First-principles data

Cd7S5SeTe in R3m, rhombohedral, under 1.5 GPa
functional: MACE-MPA-0 (machine-learned potential)
V/N: 21.8 Å³ per atom

CaZnOS (calcium zinc oxysulfide) in P6_3mc, hexagonal, [11-20] axis strained uniaxially by +1.5%
functional: DFT-LDA
V/N: 16.5 Å³ per atom

Bi2GaK2Cs in Ibam, orthorhombic
functional: r²SCAN+rVV10
V/N: 42.0 Å³ per atom

Fe2MgBa2B2P4O18 in P-1, triclinic
functional: r²SCAN+U
V/N: 12.2 Å³ per atom

SnPb7Li8K8F48 in P312, trigonal
functional: PBE0
V/N: 16.7 Å³ per atom

Ti2Rh9Ir in P4/mmm
functional: r2SCAN meta-GGA
V/N: 13.9 Å³ per atom

BaCaCu8P4 in C2/m
functional: PET-OMat-S (machine-learned potential)
V/N: 16.6 Å³ per atom

VIrSb in F-43m, at 2.5 GPa
functional: CHGNet 0.3.0 (machine-learned potential)
V/N: 18.8 Å³ per atom